{"compound": "PbS", "space_group": "Cmcm", "method": "r²SCAN+SOC", "remark": "The undoped crystal's own electrons and holes change the coefficient by 10 μV/K or more up to 10¹⁸ per cm³ at 900 K, and the second set's often at heavier doping and lower temperature too. Those values hang on the gap, and on giving electrons and holes the same relaxation time. r2SCAN usually makes a gap too narrow. HSE06 gives these bands a gap of 1.29 eV", "ratio of a-axis electrical conductivity to relaxation time at 600 K without doping [×10¹⁸ per Ω m s]": 0.00035, "ratio of a-axis electrical conductivity to relaxation time at 900 K without doping [×10¹⁸ per Ω m s]": 0.023, "σb/τ (undoped, 600 K) [×10¹⁸ per Ω m s]": 0.00032, "σb/τ (undoped, 900 K) [×10¹⁸ per Ω m s]": 0.024, "intrinsic c-axis conductivity per unit relaxation time (σc/τ) at T = 600 K [×10¹⁸ per Ω m s]": 0.00034, "intrinsic c-axis conductivity per unit relaxation time (σc/τ) at T = 900 K [×10¹⁸ per Ω m s]": 0.022}
{"compound": "BaSnSr", "space_group": "Pnma", "method": "HSE06+SOC", "σ/τ (undoped, 300 K) [×10¹⁸ per Ω m s]": 0.0030, "σ/τ (undoped, 600 K) [×10¹⁸ per Ω m s]": 0.21, "σ/τ (undoped, 900 K) [×10¹⁸ per Ω m s]": 1.1}
{"compound": "AuCdSb", "space_group": "F-43m", "method": "HSE06+SOC", "σ/τ (undoped, 300 K) [×10¹⁸ per Ω m s]": 400, "σ/τ (undoped, 600 K) [×10¹⁸ per Ω m s]": 400, "σ/τ (undoped, 900 K) [×10¹⁸ per Ω m s]": 410}
{"compound": "Cl7Nb3Te", "space_group": "P-3m1", "method": "r²SCAN+SOC", "remark": "The undoped crystal's own electrons and holes change the coefficient by 10 μV/K or more up to 10¹⁸ per cm³ at 600 K and up to 10²⁰ at 900 K, and the second set's often at heavier doping and lower temperature too. Those values, of which some even have their sign reversed, hang on the gap, and on giving electrons and holes the same relaxation time. r2SCAN usually makes a gap too narrow. HSE06 gives these bands a gap of 1.57 eV; The holes are so heavy that they may hop rather than move in bands, which the calculation assumes", "σ/τ (undoped, 600 K) [×10¹⁸ per Ω m s]": 0.0017, "σ/τ (undoped, 900 K) [×10¹⁸ per Ω m s]": 0.034}
{"compound": "AgAs2In3S2", "space_group": "P-4m2", "method": "r²SCAN+SOC", "remark": "The undoped crystal's own electrons and holes change the coefficient by 10 μV/K or more up to 10¹⁸ per cm³ at 300 K, up to 10¹⁹ at 600 K and up to 10²⁰ at 900 K, and the second set's often at heavier doping and lower temperature too. Those values, of which some even have their sign reversed, hang on the gap, and on giving electrons and holes the same relaxation time. r2SCAN usually makes a gap too narrow", "ratio of a-axis electrical conductivity to relaxation time at 300 K without doping [×10¹⁸ per Ω m s]": 0.031, "ratio of a-axis electrical conductivity to relaxation time at 600 K without doping [×10¹⁸ per Ω m s]": 0.52, "ratio of a-axis electrical conductivity to relaxation time at 900 K without doping [×10¹⁸ per Ω m s]": 1.6, "intrinsic c-axis conductivity per unit relaxation time (σc/τ) at T = 300 K [×10¹⁸ per Ω m s]": 0.021, "intrinsic c-axis conductivity per unit relaxation time (σc/τ) at T = 600 K [×10¹⁸ per Ω m s]": 0.37, "intrinsic c-axis conductivity per unit relaxation time (σc/τ) at T = 900 K [×10¹⁸ per Ω m s]": 1.1}
{"compound": "BiCaO3", "space_group": "R3", "method": "HSE06+SOC", "σ/τ (undoped, 900 K) [×10¹⁸ per Ω m s]": 0.00067}
{"compound": "BiInTe", "space_group": "Pnma", "method": "HSE06+SOC", "ratio of a-axis electrical conductivity to relaxation time at 300 K without doping [×10¹⁸ per Ω m s]": 0.0028, "ratio of a-axis electrical conductivity to relaxation time at 600 K without doping [×10¹⁸ per Ω m s]": 0.25, "ratio of a-axis electrical conductivity to relaxation time at 900 K without doping [×10¹⁸ per Ω m s]": 1.3, "σb/τ (undoped, 300 K) [×10¹⁸ per Ω m s]": 0.0019, "σb/τ (undoped, 600 K) [×10¹⁸ per Ω m s]": 0.20, "σb/τ (undoped, 900 K) [×10¹⁸ per Ω m s]": 1.4}
{"compound": "GeHgS", "space_group": "Pmmn", "method": "r²SCAN+SOC", "remark": "The undoped crystal's own electrons and holes change the coefficient by 10 μV/K or more up to 10²⁰ per cm³ at 300 K, up to 10²⁰ at 600 K and up to 10²⁰ at 900 K, and the second set's often at heavier doping and lower temperature too. Those values, of which some even have their sign reversed, hang on the overlap, and on giving electrons and holes the same relaxation time. r2SCAN can close a real gap. HSE06 gives these bands no gap", "σ/τ (undoped, 300 K) [×10¹⁸ per Ω m s]": 29, "σ/τ (undoped, 600 K) [×10¹⁸ per Ω m s]": 32, "σ/τ (undoped, 900 K) [×10¹⁸ per Ω m s]": 37}
{"compound": "alpha-SSn", "space_group": "Pnma", "method": "r²SCAN+SOC", "remark": "The undoped crystal's own electrons and holes change the coefficient by 10 μV/K or more up to 10¹⁸ per cm³ at 600 K and up to 10¹⁹ at 900 K, and the second set's often at heavier doping and lower temperature too. Those values hang on the gap, and on giving electrons and holes the same relaxation time. r2SCAN usually makes a gap too narrow. HSE06 gives these bands a gap of 0.66 eV", "σ/τ (undoped, 300 K) [×10¹⁸ per Ω m s]": 0.00019, "σ/τ (undoped, 600 K) [×10¹⁸ per Ω m s]": 0.048, "σ/τ (undoped, 900 K) [×10¹⁸ per Ω m s]": 0.39}
{"compound": "Sn5SeS4", "space_group": "C2/m", "method": "HSE06+SOC", "undoped electrical conductivity over relaxation time along the third principal axis at 300 K [×10¹⁸ per Ω m s]": 0.59, "undoped electrical conductivity over relaxation time along the third principal axis at 600 K [×10¹⁸ per Ω m s]": 4.6, "undoped electrical conductivity over relaxation time along the third principal axis at 900 K [×10¹⁸ per Ω m s]": 11}
{"compound": "GaTe", "space_group": "R3m", "method": "HSE06+SOC", "σ/τ (undoped, 600 K) [×10¹⁸ per Ω m s]": 0.0010, "σ/τ (undoped, 900 K) [×10¹⁸ per Ω m s]": 0.030}
{"compound": "Ag2S4SbY", "space_group": "P2/m", "method": "HSE06+SOC", "intrinsic conductivity normalised by the scattering time τ along the axis of highest σ at 600 K [×10¹⁸ per Ω m s]": 0.0030, "intrinsic conductivity normalised by the scattering time τ along the axis of highest σ at 900 K [×10¹⁸ per Ω m s]": 0.076, "σ2/τ (undoped, 600 K) [×10¹⁸ per Ω m s]": 0.0021, "σ2/τ (undoped, 900 K) [×10¹⁸ per Ω m s]": 0.069, "undoped electrical conductivity over relaxation time along the third principal axis at 600 K [×10¹⁸ per Ω m s]": 0.0010, "undoped electrical conductivity over relaxation time along the third principal axis at 900 K [×10¹⁸ per Ω m s]": 0.032}
{"compound": "Pd5InP", "space_group": "P4/mmm", "method": "r²SCAN+SOC", "remark": "The undoped crystal's own electrons and holes change the coefficient by 10 μV/K or more up to 10²¹ per cm³ at 300 K, up to 10²¹ at 600 K and up to 10²¹ at 900 K, and the second set's often at heavier doping and lower temperature too. Those values, of which some even have their sign reversed, hang on the overlap, and on giving electrons and holes the same relaxation time. r2SCAN can close a real gap", "σ/τ (undoped, 300 K) [×10¹⁸ per Ω m s]": 230, "σ/τ (undoped, 600 K) [×10¹⁸ per Ω m s]": 230, "σ/τ (undoped, 900 K) [×10¹⁸ per Ω m s]": 240}
{"compound": "AuK2P", "space_group": "Cmcm", "method": "r²SCAN+SOC", "remark": "The undoped crystal's own electrons and holes change the coefficient by 10 μV/K or more up to 10¹⁹ per cm³ at 900 K, and the second set's often at heavier doping and lower temperature too. Those values hang on the gap, and on giving electrons and holes the same relaxation time. r2SCAN usually makes a gap too narrow. HSE06 gives these bands a gap of 1.41 eV", "σ/τ (undoped, 600 K) [×10¹⁸ per Ω m s]": 0.00042, "σ/τ (undoped, 900 K) [×10¹⁸ per Ω m s]": 0.022}
{"compound": "BaCa4Te5", "space_group": "C2/m", "method": "HSE06+SOC", "intrinsic conductivity normalised by the scattering time τ along the axis of highest σ at 900 K [×10¹⁸ per Ω m s]": 4.5e-05, "σ2/τ (undoped, 900 K) [×10¹⁸ per Ω m s]": 4.5e-05, "undoped electrical conductivity over relaxation time along the third principal axis at 900 K [×10¹⁸ per Ω m s]": 4.3e-05}
{"compound": "AuGeAs", "space_group": "C2", "method": "HSE06+SOC", "intrinsic conductivity normalised by the scattering time τ along the axis of highest σ at 300 K [×10¹⁸ per Ω m s]": 0.00049, "intrinsic conductivity normalised by the scattering time τ along the axis of highest σ at 600 K [×10¹⁸ per Ω m s]": 0.15, "intrinsic conductivity normalised by the scattering time τ along the axis of highest σ at 900 K [×10¹⁸ per Ω m s]": 1.4, "σ2/τ (undoped, 300 K) [×10¹⁸ per Ω m s]": 0.00033, "σ2/τ (undoped, 600 K) [×10¹⁸ per Ω m s]": 0.087, "σ2/τ (undoped, 900 K) [×10¹⁸ per Ω m s]": 0.81}
{"compound": "InSSe", "space_group": "P2_1/c", "method": "r²SCAN+SOC", "intrinsic conductivity normalised by the scattering time τ along the axis of highest σ at 900 K [×10¹⁸ per Ω m s]": 0.00076, "σ2/τ (undoped, 900 K) [×10¹⁸ per Ω m s]": 0.00067, "undoped electrical conductivity over relaxation time along the third principal axis at 900 K [×10¹⁸ per Ω m s]": 0.00022}
{"compound": "AuCsH3N", "space_group": "C2/c", "method": "r²SCAN+SOC", "remark": "The undoped crystal's own electrons and holes change the coefficient by 10 μV/K or more up to 10¹⁸ per cm³ at 900 K, and the second set's often at heavier doping and lower temperature too. Those values hang on the gap, and on giving electrons and holes the same relaxation time. r2SCAN usually makes a gap too narrow. HSE06 gives these bands a gap of 1.08 eV", "intrinsic conductivity normalised by the scattering time τ along the axis of highest σ at 600 K [×10¹⁸ per Ω m s]": 0.00051, "intrinsic conductivity normalised by the scattering time τ along the axis of highest σ at 900 K [×10¹⁸ per Ω m s]": 0.025, "σ2/τ (undoped, 600 K) [×10¹⁸ per Ω m s]": 0.00042, "σ2/τ (undoped, 900 K) [×10¹⁸ per Ω m s]": 0.021, "undoped electrical conductivity over relaxation time along the third principal axis at 600 K [×10¹⁸ per Ω m s]": 0.00013, "undoped electrical conductivity over relaxation time along the third principal axis at 900 K [×10¹⁸ per Ω m s]": 0.0056}
{"compound": "trigonal Se", "space_group": "P3121", "method": "HSE06+SOC", "σ/τ (undoped, 900 K) [×10¹⁸ per Ω m s]": 0.0011}
{"compound": "Sr2Zn3O5", "space_group": "Immm", "method": "r²SCAN+SOC", "remark": "The undoped crystal's own electrons and holes change the coefficient by 10 μV/K or more up to 10¹⁸ per cm³ at 900 K, and the second set's often at heavier doping and lower temperature too. Those values hang on the gap, and on giving electrons and holes the same relaxation time. r2SCAN usually makes a gap too narrow. HSE06 gives these bands a gap of 2.01 eV", "σ/τ (undoped, 600 K) [×10¹⁸ per Ω m s]": 0.00055, "σ/τ (undoped, 900 K) [×10¹⁸ per Ω m s]": 0.022}
{"compound": "S6ScSr2Ta", "space_group": "P2_1/c", "method": "r²SCAN+SOC", "remark": "The undoped crystal's own electrons and holes change the coefficient by 10 μV/K or more up to 10¹⁸ per cm³ at 900 K, and the second set's often at heavier doping and lower temperature too. Those values hang on the gap, and on giving electrons and holes the same relaxation time. r2SCAN usually makes a gap too narrow. HSE06 gives these bands a gap of 1.62 eV", "σ/τ (undoped, 600 K) [×10¹⁸ per Ω m s]": 9.2e-05, "σ/τ (undoped, 900 K) [×10¹⁸ per Ω m s]": 0.0085}
{"compound": "SrMg5Bi4", "space_group": "P-3m1", "method": "r²SCAN+SOC", "remark": "The undoped crystal's own electrons and holes change the coefficient by 10 μV/K or more up to 10¹⁹ per cm³ at 300 K, up to 10²⁰ at 600 K and up to 10²⁰ at 900 K, and the second set's often at heavier doping and lower temperature too. Those values, of which some even have their sign reversed, hang on the gap, and on giving electrons and holes the same relaxation time. r2SCAN usually makes a gap too narrow. HSE06 gives these bands no gap", "ratio of a-axis electrical conductivity to relaxation time at 300 K without doping [×10¹⁸ per Ω m s]": 0.43, "ratio of a-axis electrical conductivity to relaxation time at 600 K without doping [×10¹⁸ per Ω m s]": 2.8, "ratio of a-axis electrical conductivity to relaxation time at 900 K without doping [×10¹⁸ per Ω m s]": 6.6, "intrinsic c-axis conductivity per unit relaxation time (σc/τ) at T = 300 K [×10¹⁸ per Ω m s]": 0.70, "intrinsic c-axis conductivity per unit relaxation time (σc/τ) at T = 600 K [×10¹⁸ per Ω m s]": 2.5, "intrinsic c-axis conductivity per unit relaxation time (σc/τ) at T = 900 K [×10¹⁸ per Ω m s]": 4.5}
{"compound": "BiSr2", "space_group": "I4/mmm", "method": "HSE06+SOC", "ratio of a-axis electrical conductivity to relaxation time at 300 K without doping [×10¹⁸ per Ω m s]": 10, "ratio of a-axis electrical conductivity to relaxation time at 600 K without doping [×10¹⁸ per Ω m s]": 17, "ratio of a-axis electrical conductivity to relaxation time at 900 K without doping [×10¹⁸ per Ω m s]": 22, "intrinsic c-axis conductivity per unit relaxation time (σc/τ) at T = 300 K [×10¹⁸ per Ω m s]": 1.4, "intrinsic c-axis conductivity per unit relaxation time (σc/τ) at T = 600 K [×10¹⁸ per Ω m s]": 1.8, "intrinsic c-axis conductivity per unit relaxation time (σc/τ) at T = 900 K [×10¹⁸ per Ω m s]": 2.2}
{"compound": "Ca3SnTe4", "space_group": "P4/mmm", "method": "HSE06+SOC", "σ/τ (undoped, 600 K) [×10¹⁸ per Ω m s]": 0.0024, "σ/τ (undoped, 900 K) [×10¹⁸ per Ω m s]": 0.063}
{"compound": "BaGe2Mg2", "space_group": "I4/mmm", "method": "r²SCAN+SOC", "remark": "The undoped crystal's own electrons and holes change the coefficient by 10 μV/K or more up to 10²⁰ per cm³ at 300 K, up to 10²¹ at 600 K and up to 10²¹ at 900 K, and the second set's often at heavier doping and lower temperature too. Those values, of which some even have their sign reversed, hang on the overlap, and on giving electrons and holes the same relaxation time. r2SCAN can close a real gap. HSE06 gives these bands no gap", "σ/τ (undoped, 300 K) [×10¹⁸ per Ω m s]": 76, "σ/τ (undoped, 600 K) [×10¹⁸ per Ω m s]": 83, "σ/τ (undoped, 900 K) [×10¹⁸ per Ω m s]": 94}
{"compound": "CdCu2Se3SnTe", "space_group": "Cm", "method": "r²SCAN+SOC", "remark": "The undoped crystal's own electrons and holes change the coefficient by 10 μV/K or more up to 10¹⁹ per cm³ at 300 K, up to 10²⁰ at 600 K and up to 10²⁰ at 900 K, and the second set's often at heavier doping and lower temperature too. Those values, of which some even have their sign reversed, hang on the gap, and on giving electrons and holes the same relaxation time. r2SCAN usually makes a gap too narrow. HSE06 gives these bands a gap of 0.53 eV", "intrinsic conductivity normalised by the scattering time τ along the axis of highest σ at 300 K [×10¹⁸ per Ω m s]": 0.52, "intrinsic conductivity normalised by the scattering time τ along the axis of highest σ at 600 K [×10¹⁸ per Ω m s]": 1.6, "intrinsic conductivity normalised by the scattering time τ along the axis of highest σ at 900 K [×10¹⁸ per Ω m s]": 3.5, "σ2/τ (undoped, 300 K) [×10¹⁸ per Ω m s]": 0.49, "σ2/τ (undoped, 600 K) [×10¹⁸ per Ω m s]": 1.6, "σ2/τ (undoped, 900 K) [×10¹⁸ per Ω m s]": 3.3}
{"compound": "Bi2OS2", "space_group": "P4/nmm", "method": "r²SCAN+SOC", "remark": "The undoped crystal's own electrons and holes change the coefficient by 10 μV/K or more up to 10¹⁸ per cm³ at 600 K and up to 10¹⁹ at 900 K, and the second set's often at heavier doping and lower temperature too. Those values, of which some even have their sign reversed, hang on the gap, and on giving electrons and holes the same relaxation time. r2SCAN usually makes a gap too narrow. HSE06 gives these bands a gap of 0.64 eV", "ratio of a-axis electrical conductivity to relaxation time at 300 K without doping [×10¹⁸ per Ω m s]": 0.00090, "ratio of a-axis electrical conductivity to relaxation time at 600 K without doping [×10¹⁸ per Ω m s]": 0.22, "ratio of a-axis electrical conductivity to relaxation time at 900 K without doping [×10¹⁸ per Ω m s]": 1.6}
{"compound": "BeZnGe2As4", "space_group": "I-42m", "method": "r²SCAN+SOC", "remark": "The undoped crystal's own electrons and holes change the coefficient by 10 μV/K or more up to 10¹⁹ per cm³ at 300 K, up to 10²⁰ at 600 K and up to 10²⁰ at 900 K, and the second set's often at heavier doping and lower temperature too. Those values, of which some even have their sign reversed, hang on the gap, and on giving electrons and holes the same relaxation time. r2SCAN can close a real gap. HSE06 gives these bands a gap of 0.37 eV", "σ/τ (undoped, 300 K) [×10¹⁸ per Ω m s]": 0.65, "σ/τ (undoped, 600 K) [×10¹⁸ per Ω m s]": 2.3, "σ/τ (undoped, 900 K) [×10¹⁸ per Ω m s]": 4.9}
{"compound": "Ag2GaInSe2Te2", "space_group": "C2", "method": "r²SCAN+SOC", "remark": "The undoped crystal's own electrons and holes change the coefficient by 10 μV/K or more up to 10¹⁸ per cm³ at 600 K and up to 10¹⁹ at 900 K, and the second set's often at heavier doping and lower temperature too. Those values, of which some even have their sign reversed, hang on the gap, and on giving electrons and holes the same relaxation time. r2SCAN usually makes a gap too narrow. HSE06 gives these bands a gap of 0.99 eV", "undoped electrical conductivity over relaxation time along the third principal axis at 300 K [×10¹⁸ per Ω m s]": 2.3e-05, "undoped electrical conductivity over relaxation time along the third principal axis at 600 K [×10¹⁸ per Ω m s]": 0.014, "undoped electrical conductivity over relaxation time along the third principal axis at 900 K [×10¹⁸ per Ω m s]": 0.16}
{"compound": "SrCa3Sn2", "space_group": "Pmc21", "method": "HSE06+SOC", "σ/τ (undoped, 300 K) [×10¹⁸ per Ω m s]": 2.7e-05, "σ/τ (undoped, 600 K) [×10¹⁸ per Ω m s]": 0.020, "σ/τ (undoped, 900 K) [×10¹⁸ per Ω m s]": 0.23}
{"compound": "BiSe2", "space_group": "C2/m", "method": "HSE06+SOC", "σ/τ (undoped, 600 K) [×10¹⁸ per Ω m s]": 0.00036, "σ/τ (undoped, 900 K) [×10¹⁸ per Ω m s]": 0.020}
{"compound": "CuGa5S8", "space_group": "P-42m", "method": "r²SCAN+SOC", "σ/τ (undoped, 900 K) [×10¹⁸ per Ω m s]": 0.0024}